Computed values

rock-salt GeSe in Fm-3m / DFT-PBEsol / unit cell volume: 171.3 Å³ / number of formula units Z: 4